Computed values

When C16F8I2 (P21/c) (at 2 GPa) is calculated with rVV10, the theoretical smallest direct gap is 1.937 eV. When N_{O} in scandium niobate (ScNbO4) (Pnc2) (Wyckoff 4c, x = 0.34, y = 0.74, z = 0.57) is calculated with r2SCAN with HSE06 band edges (remark: further charges may be stable), the transition level above valence band (+3/-1) is 1.85 eV and the transition level below conduction band (+3/-1) is 3.07 eV. We ran r2SCAN + SOC on NaBaP (P-62m) and found that its undoped carriers of each sign (600 K) is 2e+14 per cm³ and its undoped carriers of each sign (900 K) is 2.9e+16 per cm³. We ran HSE06 on Ag5SbO4 (C2/m) and found that its theoretical band gap is 0.00 eV.